compound	symmetry	theory	resistivity at 300 K with current parallel to a [μΩ-cm]	c-axis resistivity at 300 K [μΩ-cm]	measured
low-temperature phase MnBi	P63/mmc	PBEsol	16	13	resistivity = 55 μΩ cm (low-temperature phase, NiAs type, single crystal, 298 K)
TiNb3V8	P3m1	r2SCAN	110	150	-
Hf$_2$TlC	No. 194	PBEsol + SOC	8.8	70	-
GdRh$_2$B$_2$C	No. 139	PBEsol	17	22	-